Simulation summary

AgSb2Br12 (P-1), +2.4% biaxial strain in the (001) plane / HISS / density of states within about 0.4 eV of the Fermi level: 0.188 states/eV per atom
NH4GaBP2O8(OH) (P2_1/c) / r2SCAN / quadrupole coupling size (Ga): 11.0 MHz / highest NQR line (Ga): 5.55 MHz / field gradient Vzz (B): -0.25 ×10²¹ V/m² / field gradient's asymmetry (B): 0.26 / quadrupole coupling size (B): 0.244 MHz / highest NQR line (B): 0.124 MHz
Y3Al3Ta2O14 (C2) / MACE-MPA-0 (machine-learned potential) / bulk modulus: 109 GPa
Ba2UZrO6 (C2/m) / r²SCAN+U / energy of formation: -3.55 eV per atom
Na4BiInO6 (C2) / r2SCAN / elastic constant (C46): -2.4 GPa
ZrRhCuSn (F-43m) / r2SCAN / volume: 16.7 Å³ per atom
SrAu2F8 (I-4) / r2SCAN / mean Bader charge (Sr): 1.78 e / mean Bader charge (Au): 1.56 e / mean Bader charge (F): -0.61 e
La2O(CN2)2 (C2/c) / HSE06 / calculated band gap: 4.54 eV
Gd3ScO6 (Cmc2_1), (110) slab / r2SCAN / surface energy: 0.97 J/m²
PbS(100)/BaHfN2(001) / r²SCAN+rVV10 with HSE06 band edges / valence offset (film less substrate): 0.83 eV
TlMgSbTe3 (P2_1/m) / r²SCAN+rVV10 / energy above hull: 39 meV/atom / cohesive energy: 2.88 eV/atom / density: 6.00 g/cm³ / formation energy with spin-orbit coupling: -0.437 eV/atom
CoBr2·4H2O (P2_1/c) / r²SCAN+U+rVV10 / mean Bader charge (Co): 1.41 e / mean Bader charge (O): -1.23 e / mean Bader charge (H): 0.61 e / mean Bader charge (Br): -0.68 e